DFT results

Calculations on dolomite-type SrSn(BO3)2 with r2SCAN yield a total magnetic moment of 0.00 μB per formula unit.

Calculations on SrPbHgWO6 (R3, #146) with r2SCAN yield a magnetic moment of 0.00 μB per formula unit.

Calculations on Sc3ZrN3 (Cm) with PBEsol yield a total spin moment of 0.00 μB per formula unit.

With r2SCAN, we obtain for rock-salt neptunium monotelluride (remark: other calculations of this phase find no net moment) a net moment of 4.56 μB/formula unit.

Calculations on Nb2Cr3Si (P63/mmc) with r2SCAN yield a magnetic moment of 0.00 μB per formula unit.

Calculations on SrV3Sb4 (Fmmm) with PBEsol yield a net moment m per formula unit of 0.00 μ_B.

With r2SCAN, we obtain for Lu3Ir (Pnma, #62) a magnetic moment of 0.00 μB per formula unit.

Calculations on Er2Mo2C3 (C2/m, #12) with r2SCAN (remark: 4f moments left out) yield a magnetic moment per formula unit of 0.00 μB.

Calculations on Rb2FeCrF6 (I4/mmm) with r2SCAN+U yield a total spin moment of 0.00 μB per formula unit.

Calculations on D022 TaNi3 (I4/mmm, #139) with r2SCAN yield a total magnetic moment of 0.00 μB per formula unit.

Calculations on Na2LiPO4 (I-42m, #121) with r2SCAN+rVV10 yield a net magnetic moment of 0.00 μB per formula unit.

With vdW-DF-cx, we obtain for BaSbSe2S (P2_1/c, #14) a net moment per formula unit of 0.00 μB.